Calculated properties

Calculations on Ba_Mg in monoclinic barium magnesium disilicate with r2SCAN with HSE06 band edges yield an E(+/0) - E_VBM of 1.09 eV and an E_CBM - E(+/0) of 5.16 eV. Calculations on N on S's site in Cu2B2SeS3 in C2 (site 2b at 0 0.72 0.5) with r2SCAN with HSE06 band edges yield an E(0/-) - E_VBM of 0.09 eV and an E_CBM - E(0/-) of 2.48 eV. Calculations on C_O in scheelite-type calcium selenate with r2SCAN with HSE06 band edges yield an E(+/0) - E_VBM of 4.29 eV and an E_CBM - E(+/0) of 1.49 eV. Calculations on O_N in YSc5N6 in #12 (crystallographic site 4i, (x, y, z) = (0.26, 0, 0.74)) with r2SCAN with HSE06 band edges (remark: further charges may be stable; Its formation energy is below zero at every Fermi level, so either the crystal takes up this defect in bulk, or a competing phase that would limit it isn't listed) yield an E(+/0) - E_VBM of 0.95 eV and an E_CBM - E(+/0) of 0.00 eV. With DFT-HSE06, we obtain for Cl on Se's site in antifluorite Na2Se in Fm-3m an E(+/0) - E_VBM of 2.96 eV and an E_CBM - E(+/0) of 0.09 eV. Calculations on v_Mg in CuMgVO4 in #63 with r2SCAN with HSE06 band edges (remark: further charges may be stable) yield an E(-/2-) - E_VBM of 1.37 eV and an E_CBM - E(-/2-) of 1.27 eV. With r2SCAN with HSE06 band edges, we obtain for V_B in alpha-boron in #166 (site multiplicity 18, Wyckoff letter h, frac. coords 0.14 0.86 0.14) an E(0/-) - E_VBM of 0.62 eV, an E_CBM - E(0/-) of 1.48 eV, an E(-/2-) - E_VBM of 1.60 eV and an E_CBM - E(-/2-) of 0.50 eV. With DFT-HSE06, we obtain for interstitial La in La2SiO5 in P21/c an E(0/2-) - E_VBM of 5.50 eV and an E_CBM - E(0/2-) of 0.74 eV.